According to PBEsol, RuNiSi4 (space group P4/mmm) has a ρ of 5.429 g/cm^3, a mean NN distance of 2.354 Å, a unit-cell edge length a of 3.840 Å, a cell length c of 5.643 Å and a Ru-site bond length averaged over the 8 nearest neighbours of 2.428 Å.